DFT results

BLYP predicts that Cs3WO3F3 (space group R3) has a unit cell volume (hexagonal axes) of 711.9 Å³ and a number of formula units Z of 3.
r2SCAN meta-GGA predicts that Mn3P (space group I-4) has a unit cell volume (32 atoms) of 419.5 Å³.